{"formula": "Hf2RhIrAs2", "sg": "Pm", "case": "Ir monovacancy, Wyckoff position 1b at (0.69, 0.5, 0.56)", "xc": "r2SCAN with HSE06 band edges", "(+1/0) charge transition level above the VBM [eV]": 0.56, "(+1/0) charge transition level below the CBM [eV]": 0.00}
{"formula": "AgAsTeO6", "sg": "P-31c", "case": "As-site Si", "xc": "r2SCAN with HSE06 band edges", "remark": "further charges may be stable", "(0/-1) charge transition level above the VBM [eV]": 0.65, "(0/-1) charge transition level below the CBM [eV]": 1.46}
{"formula": "BaCa(CO3)2", "sg": "P21/m", "case": "F on O's site, site 2e at 0.64 0.25 0.51", "xc": "HSE06", "remark": "further charges may be stable", "(+1/-1) charge transition level above the VBM [eV]": 3.57, "(+1/-1) charge transition level below the CBM [eV]": 3.16}
{"formula": "rutile GeO2", "sg": "P42/mnm", "case": "vacancy of O next to interstitial H", "xc": "HSE06", "remark": "the atom fills the vacancy", "(+3/+1) charge transition level above the VBM [eV]": 1.72, "(+3/+1) charge transition level below the CBM [eV]": 2.02}